Simulation summary

| Crystal | Space group | lab value | Functional | Result |
|---|---|---|---|---|
| LaEu2Be2Si4 | Amm2 | - | DFT (r2SCAN) | density 5.23 g/cm³; cohesive energy 4.45 eV/atom; states at Fermi level 0.42 per eV per atom |
| cubic potassium hexachlorotellurate | Fm-3m | K2TeCl6 (phase not stated): density = 2.645 g/cm³ | r2SCAN+rVV10 | density 2.75 g/cm³; energy above competing phases 15 meV/atom; cohesive energy 2.87 eV/atom |
| MgZrN2 | P3m1 | - | DFT (r2SCAN) | density 4.69 g/cm³; cohesive energy 5.76 eV/atom |
| CsTaTe3 | Cmc21 | - | DFT (r2SCAN) | density 6.20 g/cm³; energy above competing phases -81 meV/atom; states at Fermi level 0.26 per eV per atom |
| KAgAc2Se4 | R-3m | - | DFT (r2SCAN) | density 6.11 g/cm³ |
| BaGaCl5 | P4/nbm | - | DFT (PBE) | density 2.79 g/cm³; energy above competing phases 68 meV/atom; cohesive energy 3.42 eV/atom |
| Ac2PtPb | Fm-3m | - | DFT (r2SCAN) | density 11.28 g/cm³; cohesive energy 4.68 eV/atom; states at Fermi level 0.063 per eV per atom |
| LiCu3Se3 | P21/m | - | r2SCAN+rVV10 | density 5.56 g/cm³; cohesive energy 3.57 eV/atom; states at Fermi level 0.455 per eV per atom |
| K2Pt4B | I4/mmm | - | DFT (r2SCAN) | density 8.92 g/cm³; cohesive energy 4.65 eV/atom; states at Fermi level 0.26 per eV per atom |
| Ca2Pm3S4 | P-3m1 | - | r2SCAN+rVV10 | density 4.70 g/cm³; energy above competing phases 67 meV/atom; states at Fermi level 0.51 per eV per atom |
| Ta2Co | I4/mcm | - | DFT (r2SCAN) | density 15.23 g/cm³; energy above competing phases -42 meV/atom; cohesive energy 7.06 eV/atom; states at Fermi level 0.80 per eV per atom |
| BaAg2GeS4 | I-42m | density = 4.93 g/cm³ (tetragonal, calculated from X-ray cell) | r2SCAN+rVV10 | density 4.95 g/cm³; energy above competing phases -31 meV/atom; cohesive energy 4.05 eV/atom |
| CaCd(SeCN)4 | C2 | - | DFT (r2SCAN) | density 3.20 g/cm³; energy above competing phases 318 meV/atom; cohesive energy 4.62 eV/atom |
| RbAgS | Pnma | - | r2SCAN+rVV10 | density 3.66 g/cm³; energy above competing phases 16 meV/atom; cohesive energy 3.12 eV/atom |
| CrO3 (chromium trioxide) | R3 | CrO3 (Ama2): density = 2.8 g/cm³; CrO3 (rhombic, Ama2): cohesive energy = 4.4911 eV per atom (0 K) | r2SCAN+rVV10 | density 2.76 g/cm³; energy above competing phases 179 meV/atom; cohesive energy 4.59 eV/atom |
| YPtGa2 | Cmcm | - | DFT (r2SCAN) | density 9.60 g/cm³; energy above competing phases -38 meV/atom; cohesive energy 4.89 eV/atom; states at Fermi level 0.35 per eV per atom |
| RbBaF3 | R-3 | - | DFT (r2SCAN) | density 3.89 g/cm³; energy above competing phases 88 meV/atom; cohesive energy 4.65 eV/atom |
| Ca2HfTe4 | Cmmm | - | r2SCAN+rVV10 | density 5.36 g/cm³; energy above competing phases 60 meV/atom; cohesive energy 4.48 eV/atom |
| BaAu2 | P6/mmm | - | DFT (r2SCAN) | density 10.36 g/cm³; cohesive energy 3.78 eV/atom; states at Fermi level 0.29 per eV per atom |
| TiCuSi | Pnma | - | DFT (r2SCAN) | density 5.68 g/cm³; energy above competing phases -39 meV/atom; cohesive energy 4.99 eV/atom; states at Fermi level 0.56 per eV per atom |
| Na2MnSe2 | Ibam | - | r2SCAN+rVV10 | density 3.65 g/cm³; energy above competing phases -32 meV/atom; cohesive energy 3.40 eV/atom |
| ZrTaTc2 | Fm-3m | - | DFT (r2SCAN) | density 11.66 g/cm³; energy above competing phases 6 meV/atom; cohesive energy 7.01 eV/atom; states at Fermi level 0.75 per eV per atom |
| SrCu | P63/mmc | - | rev-vdW-DF2 | density 4.13 g/cm³; energy above competing phases -25 meV/atom; states at Fermi level 0.57 per eV per atom |
| Lu5MoBi3 | P63/mcm | - | DFT (r2SCAN) | density 11.63 g/cm³; energy above competing phases 303 meV/atom; cohesive energy 4.12 eV/atom; states at Fermi level 0.88 per eV per atom |